[r²SCAN] LaAg2Sn [P6_3/mmc]: a = 4.811 Å, unit cell dimension c = 9.645 Å
[r2SCAN+U] Sr2Mn3(HPO4)2(PO4)2 [P2_1/c]: rms atomic displacement of strontium per Cartesian direction at 0 K = 0.044 Å, rms atomic displacement of manganese per Cartesian direction at 0 K = 0.046 Å, rms atomic displacement of hydrogen per Cartesian direction at 0 K = 0.121 Å, rms atomic displacement of phosphorus per Cartesian direction at 0 K = 0.042 Å, rms atomic displacement of oxygen per Cartesian direction at 0 K = 0.062 Å
[r2SCAN+rVV10] Sr2MnZrSe5 [Cmc2_1]: E_hull = 22 meV atom⁻¹, cohesive energy = 4.75 eV per atom, ρ = 5.10 g/cm^3
[HSE] Bi in place of Si at the interface of Ti5Si3(10-11) on Si(001), 1.69×10¹⁴ per cm² (remark: another sort of site lies lower; a lone dopant may differ; an idealized interface; the same calculation in r2SCAN failed its lab check): ΦBn = 0.26 eV, p-type Schottky barrier height = 0.89 eV
[r²SCAN] TiO2-II [Pbcn], (111) surface: surface ionization energy = 7.5 eV [observed: TiO2 (anatase, I41/amd): surface ionisation energy 7.3 eV (valence band maximum relative to vacuum)]
[r²SCAN] HfRh [Pmma]: ρ = 13.56 g/cm^3, cohesive energy = 6.78 eV per atom, total density of states (TDOS) at EF = 0.754 per eV per atom
[r²SCAN] Ag2AlSbS4 [P1]: Fröhlich electron-phonon coupling parameter for holes = 1.44, polaron binding energy Ep (holes) = 43 meV, effective mass of the hole polaron = 1.3 m_e, average LO phonon energy = 29 meV
[r²SCAN] LiCu [Fd-3m]: B0 = 61 GPa
[HSE06+BSE] SeO2 [Pmc21], +1.5% biaxial strain in the (100) plane, other dimensions held: EB of the lowest-lying direct exciton = 1.357 eV, lowest bright exciton energy = 4.175 eV, threshold energy for strong absorption (10 per micrometer) = 4.005 eV, reflectivity R(λ = 589 nm) = 12.64 %, index of refraction at 589 nm = 2.103 [observed: unstrained SeO2 (P42/mbc): refractive index 1.76 (at 589 nm)]
[r²SCAN] Y4Cu7O16 [P-1]: formation energy = -1.9 eV per atom
[r²SCAN] Rh2NiGe [Fm-3m]: modulus of rigidity (G) = 72.2 GPa, modulus of elasticity in tension = 196 GPa, Poisson ratio (ν) = 0.35, ρ = 10.7 g/cm^3, incompressibility K = 223 GPa, elastic anisotropy index Aᵁ = 0.91
[r²SCAN] YCrFe11 [Imm2]: spontaneous magnetization = 1.65 T, spin polarization at EF = -29 %
[r2SCAN+rVV10] a-Al20.5P8.5Si6.4O64.7 (remark: a learned potential made the glass): mass density = 2.643 g/cm^3, modulus of elasticity in tension = 88.245 GPa, average cation coordination number = 4.184, mean bond length ⟨d⟩ = 1.693 Å, formation energy E_f = -2.944 eV per atom
[HSE] (110)-oriented AuSnBi surface [F-43m], d_slab = 9.7 Å (remark: doubtful: the k-mesh, or the interpolation on it, may be too coarse): workfunction = 4.3 eV
[PBE0] c-In2O3, complex formed by Si substituting for In and Zr substituting for In: association energy for Si_In^1+ + Zr_In^1+ → (Si_In-Zr_In)^2+ (positive = bound) = -0.03 eV
[rVV10] C4N6 [Cmce]: frequency of the lowest Γ-point optical mode (negative values denote imaginary frequencies) = 60.71 cm^-1
[r²SCAN] Fe2NiPdN [P4/mmm]: absorption cross section per unit volume of a small sphere in water from 400 to 700 nm = 16 μm²/μm³, absorption cross section per unit volume of a small sphere in water from 700 to 1350 nm = 5.3 μm²/μm³
[r²SCAN] CaCu2P2 [P4/nmm]: electric field gradient Vzz at Ca = 0.92 ×10²¹ V/m², η of the EFG at Ca = 0.00, magnitude of the Ca quadrupole coupling constant = 0.905 MHz, highest NQR transition frequency for Ca = 0.194 MHz
[r2SCAN+rVV10] Cs2TlYBr6 [P2_1/c]: minimum yttrium–bromine bond distance d_min = 2.79 Å, minimum thallium–bromine bond distance d_min = 3.20 Å, minimum cesium–bromine bond distance d_min = 3.58 Å
[r2SCAN+rVV10] C11H10N4O3 [P-1]: Pugh's ratio B/G = 2.40, longitudinal acoustic velocity = 4.23 km/s, shear wave velocity = 2.19 km/s, average elastic wave velocity vm = 2.45 km/s, TD = 348 K, κL,min = 1.1 W/(m·K)
[r2SCAN+rVV10] chalcopyrite LiInTe2 [I-42d], at 300 K: a-axis lattice thermal conductivity of a single 100 nm grain = 2.0 W/(m·K), phonon thermal conductivity in the b direction inside one 100 nm grain = 2.0 W/(m·K), κL along c in a single 100 nm grain = 2.5 W/(m·K)
[HSE] TlSe3Cl [R3m]: theoretical min. direct gap = 2.180 eV
[r2SCAN+rVV10] SrAs3 [C2/m], neutral Sr-site vacancy, Sr-rich growth conditions: ΔEf without atomic relaxation = 4.06 eV
[HSE] SrMgPd [Pnma] (remark: doubtful: it includes the strain energy of another functional's geometry): formation energy = -0.6 eV per atom
[r²SCAN] Ti2AuSi2 [P4/mbm]: dNN(Si–Si) = 2.30 Å, minimum gold–silicon bond distance d_min = 2.53 Å, minimum titanium–silicon bond distance d_min = 2.59 Å
[r2SCAN+rVV10] Rb2KSnBr5 [Cmc2_1]: E_hull = 54 meV atom⁻¹, cohesive energy = 3.07 eV per atom, ρ = 3.84 g/cm^3, formation energy with SOC = -1.569 eV per atom
[PET-OMAD-S (machine-learned potential)] SrMo2Si2C [P4/mmm], under +2.4% shear between [100] and [001]: strain-induced change in total energy = 2.520 meV atom⁻¹, σ_shear = 2.044 GPa
[r²SCAN] Sc2VRu5Si2 [P4/mbm]: electric field gradient Vzz at Sc = -2.52 ×10²¹ V/m², η of the EFG at Sc = 0.51, magnitude of the Sc quadrupole coupling constant = 13.4 MHz, highest NQR transition frequency for Sc = 2.80 MHz, electric field gradient Vzz at V = -0.29 ×10²¹ V/m², η of the EFG at V = 0.00
[r2SCAN+rVV10] BaSb2S4 [P2_1/c]: second-order elastic constant C11 = 58.8 GPa, second-order elastic constant C12 = 26.6 GPa, second-order elastic constant C13 = 19.3 GPa, second-order elastic constant C22 = 52.8 GPa, second-order elastic constant C23 = 23.7 GPa, second-order elastic constant C33 = 52.5 GPa
[HSE] AlSiP3 [Pnma], Se substituting for P, crystallographic site 4c, frac. coords. [0.11, 0.25, 0.09]: donor level (1+/0) above Ev = 0.86 eV, donor ionization energy (1+/0) = 0.01 eV
[r2SCAN+rVV10] C22H14 [P2_1]: b-axis hole mass mh,b = 1.2 m_e, mh* along a = 1.7 m_e, mh* along c = 24 m_e
[PBE+D3] corundum (Al2O3): B0 = 239 GPa [observed: bulk modulus 254 GPa (corundum, adiabatic)]